Calculated properties

HSE06 hybrid DFT predicts that Te on Bi's site in Bi2WO4(TeO3)2 (C2/c) has a transition level (1+/3-) above E$_{v}$ of 3.12 eV and a transition level (1+/3-) below E$_{c}$ of 0.79 eV.
HSE06 hybrid DFT predicts that C incorporated on the O sublattice in B$_{6}$O (#166) (remark: further charges may be stable) has an acceptor level (0/1-) above E$_{v}$ of 2.13 eV and an acceptor level (0/1-) below E$_{c}$ of 0.68 eV.
DD-RSH-CAM predicts that Te vacancy in Cs2Te3 (Cmc21) (site 8b at 0.25 0.33 0.85) has a double donor level (2+/1+) above E$_{v}$ of 0.39 eV, a double donor level (2+/1+) below E$_{c}$ of 1.03 eV, a donor level (1+/0) above E$_{v}$ of 0.56 eV and a donor level (1+/0) below E$_{c}$ of 0.86 eV.
PBE0 predicts that Y on La's site next to interstitial H in hexagonal La2O3 (P-3m1) has a transition level (1+/1-) above E$_{v}$ of 3.80 eV.
HSE06 hybrid DFT predicts that Nb incorporated on the Hf sublattice in Y$_{4}$Hf$_{3}$O$_{12}$ (#2) (site 2i at 0.49 0.99 0.75) (remark: further charges may be stable) has a donor level (1+/0) above E$_{v}$ of 3.88 eV, a donor level (1+/0) below E$_{c}$ of 2.23 eV, an acceptor level (0/1-) above E$_{v}$ of 4.80 eV, an acceptor level (0/1-) below E$_{c}$ of 1.31 eV, a transition level (1-/3-) above E$_{v}$ of 5.39 eV and a transition level (1-/3-) below E$_{c}$ of 0.72 eV.
HSE06 hybrid DFT gives vanadium incorporated on the Mg sublattice in Mg$_{2}$ZnO$_{3}$ (#36) (remark: further charges may be stable) a triple donor level (3+/2+) above E$_{v}$ of 0.47 eV, a triple donor level (3+/2+) below E$_{c}$ of 3.83 eV, a double donor level (2+/1+) above E$_{v}$ of 1.71 eV and a double donor level (2+/1+) below E$_{c}$ of 2.59 eV.
HSE06 hybrid DFT gives a vacant O site in Sr$_{6}$SnO$_{8}$ (#225) (site 24e at 0.21 0 0) (remark: further charges may be stable) a double donor level (2+/1+) above E$_{v}$ of 2.57 eV, a double donor level (2+/1+) below E$_{c}$ of 1.40 eV, a donor level (1+/0) above E$_{v}$ of 2.87 eV and a donor level (1+/0) below E$_{c}$ of 1.09 eV.
r2SCAN+rVV10 with HSE06 band edges predicts that interstitial Ta in Ta2PdS6 (C2/m) (remark: further charges may be stable) has a transition level (4+/3+) above E$_{v}$ of 0.06 eV, a transition level (4+/3+) below E$_{c}$ of 0.25 eV, a triple donor level (3+/2+) above E$_{v}$ of 0.19 eV and a triple donor level (3+/2+) below E$_{c}$ of 0.12 eV.
DD-RSH-CAM predicts that Mg incorporated on the Y sublattice in YScO$_{2}$Se (#11) (remark: further charges may be stable) has an acceptor level (0/1-) above E$_{v}$ of 0.59 eV and an acceptor level (0/1-) below E$_{c}$ of 3.24 eV.
HSE06 hybrid DFT predicts that N on Se's site in BaB2Se4 (Cccm) (site 8l at 0.25 0.89 0) has a donor level (1+/0) above E$_{v}$ of 0.71 eV, a donor level (1+/0) below E$_{c}$ of 1.83 eV, an acceptor level (0/1-) above E$_{v}$ of 0.86 eV and an acceptor level (0/1-) below E$_{c}$ of 1.68 eV.
HSE06 hybrid DFT predicts that a vacant O site in Sb$_{2}$S$_{6}$O$_{21}$ (#2) (site 2i at 0.38 0.09 0.09) has a transition level (2+/0) above E$_{v}$ of 1.86 eV and a transition level (2+/0) below E$_{c}$ of 4.12 eV.
DD-RSH-CAM predicts that an Al interstitial in Ba$_{3}$Al$_{2}$F$_{12}$ (#58) has a triple donor level (3+/2+) above E$_{v}$ of 8.00 eV, a triple donor level (3+/2+) below E$_{c}$ of 5.00 eV, a double donor level (2+/1+) above E$_{v}$ of 8.39 eV, a double donor level (2+/1+) below E$_{c}$ of 4.60 eV, a donor level (1+/0) above E$_{v}$ of 10.22 eV and a donor level (1+/0) below E$_{c}$ of 2.77 eV.
r2SCAN with HSE06 band edges gives N incorporated on the S sublattice in AgZn$_{3}$InS$_{5}$ (#1) (site 1a at 0.86 0.13 0.4) a donor level (1+/0) above E$_{v}$ of 0.12 eV, a donor level (1+/0) below E$_{c}$ of 2.29 eV, an acceptor level (0/1-) above E$_{v}$ of 0.17 eV and an acceptor level (0/1-) below E$_{c}$ of 2.24 eV.
HSE06 hybrid DFT predicts that N incorporated on the O sublattice in anatase (TiO$_{2}$) (remark: further charges may be stable) has a transition level (2+/1-) above E$_{v}$ of 2.03 eV and a transition level (2+/1-) below E$_{c}$ of 1.64 eV.
HSE06 hybrid DFT predicts that B incorporated on the Sn sublattice in half-Heusler HfNiSn has an acceptor level (0/1-) above E$_{v}$ of 0.03 eV and an acceptor level (0/1-) below E$_{c}$ of 0.43 eV.
r2SCAN+rVV10 with HSE06 band edges predicts that a vacant Se site in InGa$_{3}$Se$_{4}$ (#186) (site 2b at 1/3 2/3 0.46) (remark: further charges may be stable) has an acceptor level (0/1-) above E$_{v}$ of 1.32 eV and an acceptor level (0/1-) below E$_{c}$ of 0.23 eV.